Computed values

| crystal | space group | functional | energy of Ce³⁺'s lowest 4f-5d absorption [eV] | energy of Ce³⁺'s 5d-4f emission [eV] |
|---|---|---|---|---|
| TaSrRb2O3N | Pc, #7 | r2SCAN+U ΔSCF, scaled to measurement | 2.15 | 1.86 |